First-principles data

Compound & Symmetry & Theory & Cell volume (10 atoms) [Å³] & Volume per atom [Å³] \\
\hline
Li2HfWO6 & P4/m & PET-MAD-S 1.6 (machine-learned potential) & 115.1 & 11.51 \\